Simulation summary

Meep, on r2SCAN with the gap of HSE06 gives CoCrO4 [Cmcm] an extinction ratio of the wire-grid polarizer at 365 nm of 12.4 dB and a transmittance of the wire-grid polarizer at 365 nm of 76 %.